Simulation summary

Within DFT (r2SCAN), ScZrAl [No. 129] is found to have a unit cell volume (6 atoms) of 125.9 Å³ and a volume per atom of 20.98 Å³.

Within r2SCAN+rVV10, Ba6SbAs2I3 [No. 12] is found to have a unit cell volume of 1022 Å³ and a number of formula units Z of 2.

HfTaTi2O8 [No. 47] was studied in DFT-PBEsol, where its unit cell volume equals 135.4 Å³ and its number of formula units Z equals 1.

BiSbSe3 [No. 160] was studied in PET-OMAD-S+D3(BJ) (machine-learned potential), where its unit cell volume (hexagonal axes) equals 385.2 Å³, its number of formula units Z equals 3 and its volume per atom equals 25.68 Å³.

Within DFT-PBE, Sc2InAl3N6 [No. 156] is found to have a unit cell volume (Z = 1) of 153.6 Å³ and a volume per atom of 12.80 Å³.

Within DFT-PBE, MgAu2Sn [Fm-3m] is found to have a unit cell volume (Z = 4) of 321.1 Å³.

Within DFT-PBEsol, Pd3Sn [No. 194] is found to have a unit cell volume (8 atoms) of 125.6 Å³.

Cs2Po5 [No. 12] was studied in DFT (r2SCAN), where its unit cell volume equals 651.5 Å³ and its number of formula units Z equals 2.

Within DFT (LDA), Ge-IV is found to have a unit cell volume (16 atoms) of 326.1 Å³.

Within PET-OMAD-S (machine-learned potential), Ag3NbSe2Te2 [No. 35] is found to have a unit cell volume of 475.4 Å³ and a number of formula units Z of 2.

Within DFT (r2SCAN), BaSrHfFePN2H [No. 129] is found to have a unit cell volume of 278.4 Å³ and a number of atoms in the cell of 16.

Within PET-OMat-S (machine-learned potential), InS [No. 225] is found to have a unit cell volume (8 atoms) of 184.3 Å³ and a volume per atom of 23.04 Å³.

Within PET-OMat-S (machine-learned potential), MnFe3Pb4 [No. 146] is found to have a unit cell volume (hexagonal axes) of 484.7 Å³, a number of formula units Z of 3 and a volume per atom of 20.19 Å³.

SrCd2O3 [R3m] was studied in DFT (r2SCAN), where its unit cell volume (hexagonal axes, Z = 3) equals 302.6 Å³.

Rb2KInF6 [No. 225] was studied in DFT (r2SCAN), where its unit cell volume equals 758.8 Å³, its number of atoms in the cell equals 40 and its volume per atom equals 18.97 Å³.

TiO2 [No. 154] was studied in rigid-ion Morse (force field), where its unit cell volume equals 172.7 Å³ and its number of atoms in the cell equals 9.

Within DFT (r2SCAN), BiGaGeO5 [No. 15] is found to have a unit cell volume of 391.0 Å³ and a number of formula units Z of 4.

Within r2SCAN+rVV10, RbB2F7 [P21] is found to have a unit cell volume (Z = 2) of 277.4 Å³ and a volume per atom of 13.87 Å³.

Ta2Mo [No. 164] was studied in DFT-PBEsol, where its unit cell volume equals 100.4 Å³ and its number of formula units Z equals 2.

LiPt2 [No. 164] was studied in r2SCAN+D4, where its unit cell volume equals 42.75 Å³ and its number of formula units Z equals 1.

BaCaH4Ge2O8 [No. 82] was studied in MACE-MPA-0 (machine-learned potential), where its unit cell volume equals 382.7 Å³ and its number of formula units Z equals 2.

Within DFT (r2SCAN), Sn5CdTe6 [No. 12] is found to have a unit cell volume (24 atoms) of 758.2 Å³.

Within WC, NaPtPS4 [No. 140] is found to have a unit cell volume of 629.9 Å³ and a number of formula units Z of 4.

Within DFT-PBEsol, HfFeGe [No. 189] is found to have a unit cell volume (9 atoms) of 132.3 Å³.